Calculated properties

| compound | symmetry | method | remark | result | experiment |
|---|---|---|---|---|---|
| K2(H2O2)(C2O4) | C2/c | r²SCAN | - | E_above_hull 317 meV per atom; cohesive energy per atom 4.53 eV/atom; mass density 2.24 g/cm³ | - |
| trigonal Cr2 Hg1 O8 Zn1 | P3̄m1 | r²SCAN | - | E_above_hull 50 meV per atom; cohesive energy per atom 4.14 eV/atom; mass density 5.07 g/cm³; spin-orbit-corrected formation energy per atom -1.495 eV/atom | - |
| RbKTl2I4 | P2/m | r2SCAN+rVV10 | - | E_above_hull 18 meV per atom; cohesive energy per atom 2.73 eV/atom; mass density 4.90 g/cm³; spin-orbit-corrected formation energy per atom -1.144 eV/atom | - |
| trigonal Br6 Pb2 Ra1 | P3̄1m | r2SCAN+rVV10 | - | E_above_hull 79 meV per atom; cohesive energy per atom 3.32 eV/atom; mass density 5.16 g/cm³; spin-orbit-corrected formation energy per atom -1.395 eV/atom | - |
| triclinic Cs6 O5 Pb2 | P1̄ | r2SCAN+rVV10 | - | E_above_hull 0.0 meV per atom; cohesive energy per atom 3.34 eV/atom; mass density 5.90 g/cm³; spin-orbit-corrected formation energy per atom -1.384 eV/atom | - |
| trigonal Cl6 K1 Pb1 Sc1 | P3̄1c | r2SCAN+rVV10 | - | E_above_hull 28 meV per atom; cohesive energy per atom 3.90 eV/atom; mass density 3.10 g/cm³; spin-orbit-corrected formation energy per atom -2.071 eV/atom | - |
| orthorhombic Br2 I1 La1 | Cmcm | r2SCAN+rVV10 | - | E_above_hull 12 meV per atom; cohesive energy per atom 4.27 eV/atom; mass density 5.45 g/cm³; spin-orbit-corrected formation energy per atom -2.105 eV/atom | - |
| monoclinic Cs1 K1 S2 Se1 Si1 | C2/m | r2SCAN+rVV10 | - | E_above_hull 2 meV per atom; cohesive energy per atom 3.84 eV/atom; mass density 3.11 g/cm³ | - |
| monoclinic Ge2 Li1 O6 Y1 | C2/c | r²SCAN | - | E_above_hull 43 meV per atom; cohesive energy per atom 5.49 eV/atom; mass density 4.33 g/cm³ | - |
| orthorhombic Cs2 O3 Zr1 | Cmcm | r²SCAN | - | E_above_hull 0.0 meV per atom; cohesive energy per atom 5.26 eV/atom; mass density 5.15 g/cm³ | density = 5.2 g/cm³ (orthorhombic, theoretical (X-ray) density) |
| monoclinic N6 Ta1 Th2 V1 | P2₁/c | r²SCAN | - | E_above_hull 47 meV per atom; cohesive energy per atom 6.88 eV/atom; mass density 10.49 g/cm³; spin-orbit-corrected formation energy per atom -1.554 eV/atom | - |
| monoclinic Fe1 O6 Os1 Pa1 | C2/c | r2SCAN+U | - | E_above_hull 156 meV per atom; mass density 8.49 g/cm³; spin-orbit-corrected formation energy per atom -2.253 eV/atom | - |
| tetragonal Al6 Ca4 O16 S1 | I4̄ | r²SCAN | - | E_above_hull 18 meV per atom; cohesive energy per atom 6.00 eV/atom; mass density 2.55 g/cm³ | Al6 Ca4 O16 S1 (ye'elimite, I4132): density = 2.61 g/cm³ (measured specific gravity) |
| triclinic Fr2 Hg3 S8 Sn2 | P1̄ | r2SCAN+rVV10 | - | E_above_hull 0.0 meV per atom; mass density 5.78 g/cm³; spin-orbit-corrected formation energy per atom -0.655 eV/atom | - |
| tetragonal Ag1 Ho1 Se2 | I4₁md | r²SCAN | 4f levels left out | E_above_hull 35 meV per atom; mass density 7.33 g/cm³ | density = 7.42 g/cm³ (tetragonal, AgYbS2 type, X-ray) |
| trigonal ordered Mg₀.₅Zn₀.₅S | P3m1 | r²SCAN | - | E_above_hull 32 meV per atom; cohesive energy per atom 3.57 eV/atom; mass density 3.02 g/cm³ | - |
| orthorhombic Ba1 Na2 O5 Os1 | Immm | r²SCAN | - | E_above_hull 57 meV per atom; cohesive energy per atom 4.83 eV/atom; mass density 6.07 g/cm³; spin-orbit-corrected formation energy per atom -1.887 eV/atom | - |
| rhombohedral ordered Cs₀.₂Rb₀.₈I | R3̄m | r2SCAN+rVV10 | - | E_above_hull 9 meV per atom; cohesive energy per atom 2.86 eV/atom; mass density 3.67 g/cm³; spin-orbit-corrected formation energy per atom -1.706 eV/atom | - |
| K4SnO4 | P-1 | r²SCAN | - | E_above_hull 0.0 meV per atom; cohesive energy per atom 3.68 eV/atom; mass density 3.13 g/cm³; spin-orbit-corrected formation energy per atom -1.674 eV/atom | density = 3.12 g/cm³ |
| rhombohedral Br6 In1 Li2 Y1 | R3 | r2SCAN+rVV10 | - | E_above_hull 42 meV per atom; cohesive energy per atom 3.57 eV/atom; mass density 4.04 g/cm³ | - |
| orthorhombic Bi1 La3 O4 Se3 | Amm2 | r²SCAN | - | E_above_hull 25 meV per atom; cohesive energy per atom 5.56 eV/atom; mass density 6.71 g/cm³; spin-orbit-corrected formation energy per atom -2.519 eV/atom | - |
| trigonal Fr1 O8 Se2 Y1 | P3̄ | r²SCAN | - | E_above_hull 0.0 meV per atom; mass density 4.18 g/cm³; spin-orbit-corrected formation energy per atom -1.691 eV/atom | - |
| tetragonal Br4 Cl2 K2 Mn1 | I4/mmm | r2SCAN+U+rVV10 | - | E_above_hull 62 meV per atom; mass density 3.49 g/cm³ | - |
| triclinic In6 S19 Sn8 | P1 | r²SCAN | - | E_above_hull 22 meV per atom; cohesive energy per atom 3.52 eV/atom; mass density 4.89 g/cm³; spin-orbit-corrected formation energy per atom -0.588 eV/atom | - |
| orthorhombic La1 N3 W1 | Ama2 | r²SCAN | - | E_above_hull 30 meV per atom; cohesive energy per atom 6.44 eV/atom; mass density 7.29 g/cm³; spin-orbit-corrected formation energy per atom -1.179 eV/atom | - |
| triclinic C₁₀H₁₁BrN₃O₃Re | P1̄ | r2SCAN+rVV10 | - | E_above_hull 192 meV per atom; cohesive energy per atom 4.98 eV/atom; mass density 2.57 g/cm³; spin-orbit-corrected formation energy per atom -0.309 eV/atom | - |
| orthorhombic Mg1 Na2 O4 Si1 | Pna2₁ | r²SCAN | - | E_above_hull 0.0 meV per atom; cohesive energy per atom 5.15 eV/atom; mass density 2.67 g/cm³ | - |
| C26H38N6S2 | P-1 | r2SCAN+rVV10 | - | E_above_hull 136 meV per atom; cohesive energy per atom 4.59 eV/atom; mass density 1.33 g/cm³ | - |
| rhombohedral La3 Np1 O8 Rb3 | R3̄m | r²SCAN | - | E_above_hull 28 meV per atom; cohesive energy per atom 5.71 eV/atom; mass density 5.56 g/cm³; spin-orbit-corrected formation energy per atom -2.973 eV/atom | - |
| monoclinic C₂₆H₃₀O₁₉ | C2 | r2SCAN+rVV10 | - | E_above_hull 209 meV per atom; cohesive energy per atom 4.87 eV/atom; mass density 1.71 g/cm³ | - |
| orthorhombic Cl6 Cs2 Hg1 Np1 | Pmmn | r2SCAN+rVV10 | - | E_above_hull 116 meV per atom; cohesive energy per atom 3.55 eV/atom; mass density 3.85 g/cm³; spin-orbit-corrected formation energy per atom -2.031 eV/atom | - |
| trigonal CsNO₃ | - | r²SCAN | - | E_above_hull 0.0 meV per atom; cohesive energy per atom 3.87 eV/atom; mass density 3.69 g/cm³ | density = 3685 kg/m³ (298 K) |